Pb4Hf3TiO12 [R3] by DFT (r2SCAN) -> total magnetic moment 0.00 μB/formula unit
BaGeSiO5 [P21/c] by hybrid DFT (HSE06) -> magnetic moment 0.00 μB per formula unit
As3O2S3 [I4/mmm] by r2SCAN+rVV10 -> total spin moment per formula unit 0.00 μB
La2BiFeO6 [P-6m2] by RPBE (remark: another spin order may be lower) -> magnetic moment 4.71 μB/formula unit